According to HSE06 + spin-orbit coupling, holes in TiNiGe (space group Pnma) has a Seebeck coefficient at 900 K and a carrier concentration of 1e+18 cm⁻³ of -22 uV/K, a Seebeck coefficient at 900 K and a carrier concentration of 1e+19 cm⁻³ of -21 uV/K, a Seebeck coefficient at 900 K and a carrier concentration of 1e+20 cm⁻³ of -13 uV/K and a Seebeck coefficient at 900 K and a carrier concentration of 1e+21 cm⁻³ of 50 uV/K. At the phonons alone in PBEsol, with the spins held in order, at 300 K level, GaFe$_6$ (space group R$\bar{3}$m) shows a mean free path of conduction electrons at 300 K limited by lattice vibrations alone of 5.0 nm and a ρ$_{ph}$(300 K) of 28.21 micro-ohm cm. At the r²SCAN level, the MoLaN$_3$ (11$\bar{2}$0) surface (space group R3c) shows an E$_{vac}$ − E$_{VBM}$ of 5.40 eV. According to r²SCAN, AgMgY$_3$ (space group Cmcm) has a bulk modulus of 50 GPa.